| crystal | symmetry | theory | remark | magnetic moment per formula unit [μB] |
|---|---|---|---|---|
| Li2PdCl5 | C2/m, no. 12 | r2SCAN+rVV10 | - | 0.00 |
| Na3Cu4O8 | P-1, no. 2 | r2SCAN | - | 1.00 |
| Lu2Ge2O7 | P41212, no. 92 | r2SCAN | - | 0.00 |
| LiCu5V2S8 | P-42m, no. 111 | HSE06 | - | 0.00 |
| Mn7Al2 | P-3m1 | HSE06 | another spin order may be lower | 29.01 |
| Mn2Fe7Pt3Si8 | Pmmm, no. 47 | PBE | - | 0.00 |
| La2InGa2 | P4/mbm, no. 127 | r2SCAN | - | 0.00 |
| BiCdO2I | C2/m, no. 12 | r2SCAN+rVV10 | - | 0.00 |
| KNiF5 | P212121, no. 19 | r2SCAN | - | 0.00 |
| InLiMn2O4 | Pmm2, no. 25 | rSCAN | another spin order may be lower | 9.97 |
| Bi2O3 | P42/m | r2SCAN | - | 0.00 |
| SiBAsO6 | P21, no. 4 | r2SCAN+rVV10 | - | 0.00 |
| La2ZnPtO6 | P21/c, no. 14 | r2SCAN | - | 0.00 |
| V10FeCo | I4/mmm, no. 139 | PBEsol | - | 0.27 |
| Ca3Ag | Pnma, no. 62 | PBE | - | 0.00 |
| Zn3MnO4 | P3m1 | HSE06+D3 | - | 0.00 |
| RbTaTeO6 | P2/c, no. 13 | r2SCAN | - | 0.00 |
| CuIn2SnO6 | P-6m2 | PBEsol | another spin order may be lower | 1.00 |
| sursassite Mn2Al3Si3O11(OH)3 | - | r2SCAN+rVV10 | in its own antiferromagnetic order | 0.00 |
| Tl2InCrCl6 | R-3 | r2SCAN+U+rVV10 | - | 0.00 |
| La36CrW5O72 | P-1, no. 2 | r2SCAN | - | 0.00 |
| PdIn31Sb32 | P-43m | r2SCAN+rVV10 | - | 0.00 |
| Cs2HfCl6 | Fm-3m | r2SCAN+rVV10 | - | 0.00 |
| LuMg3 | R-3m, no. 166 | r2SCAN | - | 0.00 |